Computed values

We ran r²SCAN and r²SCAN+rVV10 on monoclinic C$_{3}$H$_{5}$LiO$_{2}$ [P2$_{1}$/c] and found that its highest polar longitudinal frequency is 3112 cm-1. We ran r2SCAN meta-GGA on orthorhombic PdSr$_{2}$H$_{4}$ [Pnma] and found that its highest polar longitudinal frequency is 1479 cm-1. We ran r2SCAN meta-GGA on Zn2HfO4 [C2/m] and found that its highest polar longitudinal frequency is 712 cm-1. When tetragonal ZnHgMg$_{2}$S$_{4}$ [I$\bar{4}$2m] is calculated with r2SCAN meta-GGA, the highest polar longitudinal frequency is 398 cm-1. When Ca5Si2N6 [C2/c] is calculated with r2SCAN meta-GGA, the highest polar longitudinal frequency is 946 cm-1. We ran r²SCAN+U and HSE06 on inverse weberite ZnFeF$_{5}$·2H$_{2}$O and found that its highest polar longitudinal frequency is 3673 cm-1. When rhombohedral SrBaO$_{2}$ [R$\bar{3}$m] is calculated with r2SCAN meta-GGA, the highest polar longitudinal frequency is 439 cm-1. When rhombohedral MgBa$_{2}$B$_{6}$O$_{12}$ [R$\bar{3}$] is calculated with r2SCAN meta-GGA, the highest polar longitudinal frequency is 1539 cm-1. We ran r2SCAN meta-GGA on orthorhombic SrGeOSe$_{2}$ [P2$_{1}$2$_{1}$2$_{1}$] and found that its highest polar longitudinal frequency is 801 cm-1. When monoclinic NiSnP$_{2}$O$_{8}$ [P2$_{1}$/m] is calculated with r²SCAN+U and HSE06, the highest polar longitudinal frequency is 1285 cm-1. When cubic TiNa$_{8}$As$_{4}$ [Fd$\bar{3}$m] is calculated with r2SCAN meta-GGA, the highest polar longitudinal frequency is 319 cm-1. We ran r2SCAN meta-GGA on triclinic Zr$_{3}$HfO$_{8}$ [P1] and found that its highest polar longitudinal frequency is 791 cm-1. When rhombohedral ScYO$_{3}$ [R$\bar{3}$] is calculated with r2SCAN meta-GGA, the highest polar longitudinal frequency is 676 cm-1. We ran r2SCAN meta-GGA on tetragonal ZnCdMg$_{2}$S$_{4}$ [I$\bar{4}$2m] and found that its highest polar longitudinal frequency is 404 cm-1.